r2SCAN+U+rVV10 gives orthorhombic MoCs2Br5Cl in Fmm2 a Mo quadrupolar coupling constant CQ (absolute value) of 7.43 MHz, a highest Mo NQR frequency of 2.22 MHz, an EFG Vzz (Cl) of 11.1 ×10²¹ V/m², a chlorine electric field gradient (EFG) asymmetry parameter of 0.60, a Cl quadrupolar coupling constant CQ (absolute value) of 21.9 MHz and a highest Cl NQR frequency of 11.6 MHz.
r2SCAN+rVV10 gives orthorhombic InSrAs in Pnma an In quadrupolar coupling constant CQ (absolute value) of 224 MHz, a highest In NQR frequency of 36.4 MHz, an EFG Vzz (As) of 16.7 ×10²¹ V/m², an arsenic electric field gradient (EFG) asymmetry parameter of 0.45, an As quadrupolar coupling constant CQ (absolute value) of 126 MHz and a highest As NQR frequency of 64.9 MHz.
DFT-r2SCAN gives tetragonal Ga4InCu3Sr2 in P-4m2 an In quadrupolar coupling constant CQ (absolute value) of 94.5 MHz and a highest In NQR frequency of 15.7 MHz.
DFT-r2SCAN predicts that hexagonal VCa6N5 in P6_3/mcm has a V quadrupolar coupling constant CQ (absolute value) of 17.9 MHz and a highest V NQR frequency of 3.84 MHz.
DFT-r2SCAN gives cubic NbMgSrBaO6 in F-43m an O quadrupolar coupling constant CQ (absolute value) of 1.75 MHz and a highest O NQR frequency of 0.490 MHz.
r2SCAN+rVV10 predicts that triclinic C9H9Cl2NO in P-1 has a N quadrupolar coupling constant CQ (absolute value) of 6.54 MHz and a highest N NQR frequency of 6.03 MHz.
DFT-r2SCAN predicts that hexagonal MnZr3Sc3Te2 in P-62m has a Zr quadrupolar coupling constant CQ (absolute value) of 31.0 MHz, a highest Zr NQR frequency of 8.97 MHz, an EFG Vzz (Mn) of 4.79 ×10²¹ V/m², a manganese electric field gradient (EFG) asymmetry parameter of 0.61, a Mn quadrupolar coupling constant CQ (absolute value) of 38.2 MHz and a highest Mn NQR frequency of 10.8 MHz.
r2SCAN+rVV10 gives orthorhombic SrLiRb2Br5 in Cmc2_1 a Sr quadrupolar coupling constant CQ (absolute value) of 21.4 MHz and a highest Sr NQR frequency of 3.32 MHz.
DFT-r2SCAN gives CuGaZrSe3 in Cmcm a Ga quadrupolar coupling constant CQ (absolute value) of 4.37 MHz, a highest Ga NQR frequency of 2.27 MHz, an EFG Vzz (Zr) of 2.69 ×10²¹ V/m², a zirconium electric field gradient (EFG) asymmetry parameter of 0.82, a Zr quadrupolar coupling constant CQ (absolute value) of 11.5 MHz and a highest Zr NQR frequency of 3.12 MHz.
r2SCAN+rVV10 predicts that rhombohedral Bi2BaO4 in R-3m has a Bi quadrupolar coupling constant CQ (absolute value) of 795 MHz and a highest Bi NQR frequency of 132 MHz.
DFT-r2SCAN gives monoclinic ScSrKSi2O7 in P2_1/c a Sr quadrupolar coupling constant CQ (absolute value) of 31.5 MHz, a highest Sr NQR frequency of 4.95 MHz, an EFG Vzz (Sc) of -1.38 ×10²¹ V/m², a scandium electric field gradient (EFG) asymmetry parameter of 0.32, a Sc quadrupolar coupling constant CQ (absolute value) of 7.33 MHz and a highest Sc NQR frequency of 1.56 MHz.
r2SCAN+U predicts that tetragonal NiK3BrF6 in P4/mbm has a Br quadrupolar coupling constant CQ (absolute value) of 9.06 MHz and a highest Br NQR frequency of 4.53 MHz.
r2SCAN+U gives monoclinic NpMnBaO5 in C2/c a Mn quadrupolar coupling constant CQ (absolute value) of 19.5 MHz and a highest Mn NQR frequency of 5.80 MHz.
r2SCAN+rVV10 gives orthorhombic InY2As in Cmcm an As quadrupolar coupling constant CQ (absolute value) of 47.6 MHz and a highest As NQR frequency of 23.8 MHz.
DFT-r2SCAN predicts that tetragonal Ni2SrP2 in I4/mmm has a Ni quadrupolar coupling constant CQ (absolute value) of 5.73 MHz, a highest Ni NQR frequency of 2.87 MHz, an EFG Vzz (P) of 1.82 ×10²¹ V/m² and a phosphorus electric field gradient (EFG) asymmetry parameter of 0.00.
DFT-r2SCAN gives trigonal RhMnSrO6 in P312 an O quadrupolar coupling constant CQ (absolute value) of 3.20 MHz and a highest O NQR frequency of 0.899 MHz.
DFT-r2SCAN gives Ti2Co2Ag in P4/mbm a Co quadrupolar coupling constant CQ (absolute value) of 34.9 MHz, a highest Co NQR frequency of 7.48 MHz, an EFG Vzz (Ag) of 10.7 ×10²¹ V/m² and a silver electric field gradient (EFG) asymmetry parameter of 0.00.
r2SCAN+rVV10 predicts that monoclinic MnBaSiSe4 in P2_1/m has a Mn quadrupolar coupling constant CQ (absolute value) of 23.4 MHz, a highest Mn NQR frequency of 6.22 MHz, an EFG Vzz (Si) of -1.09 ×10²¹ V/m² and a silicon electric field gradient (EFG) asymmetry parameter of 0.74.
DFT-r2SCAN predicts that orthorhombic Cu2GeTe2S in Imm2 has a Ge quadrupolar coupling constant CQ (absolute value) of 32.2 MHz, a highest Ge NQR frequency of 4.92 MHz, an EFG Vzz (Te) of 43.4 ×10²¹ V/m², a tellurium electric field gradient (EFG) asymmetry parameter of 0.02, an EFG Vzz (S) of 13.1 ×10²¹ V/m² and a sulfur electric field gradient (EFG) asymmetry parameter of 0.48.
r2SCAN+rVV10 predicts that rhombohedral K2TiO6H6 in R-3 has a Ti quadrupolar coupling constant CQ (absolute value) of 2.52 MHz, a highest Ti NQR frequency of 0.540 MHz, an EFG Vzz (O) of 12.4 ×10²¹ V/m², an oxygen electric field gradient (EFG) asymmetry parameter of 0.23, an O quadrupolar coupling constant CQ (absolute value) of 7.67 MHz and a highest O NQR frequency of 2.28 MHz.
DFT-r2SCAN gives hexagonal Zn2Ni3Ba in P6/mmm a Ni quadrupolar coupling constant CQ (absolute value) of 9.36 MHz, a highest Ni NQR frequency of 4.71 MHz, an EFG Vzz (Zn) of -7.18 ×10²¹ V/m², a zinc electric field gradient (EFG) asymmetry parameter of 0.00, a Zn quadrupolar coupling constant CQ (absolute value) of 21.2 MHz and a highest Zn NQR frequency of 6.36 MHz.
DFT-r2SCAN gives orthorhombic MnEuH5 in Pnma a Mn quadrupolar coupling constant CQ (absolute value) of 44.6 MHz and a highest Mn NQR frequency of 13.3 MHz.
r2SCAN+rVV10 predicts that tetragonal Bi2ZnAgBa in I-4m2 has a Bi quadrupolar coupling constant CQ (absolute value) of 344 MHz and a highest Bi NQR frequency of 55.7 MHz.
DFT-r2SCAN predicts that hexagonal SnTiCu2 in P6_3/mmc has a Ti quadrupolar coupling constant CQ (absolute value) of 0.670 MHz, a highest Ti NQR frequency of 0.144 MHz, an EFG Vzz (Sn) of 4.61 ×10²¹ V/m² and a tin electric field gradient (EFG) asymmetry parameter of 0.00.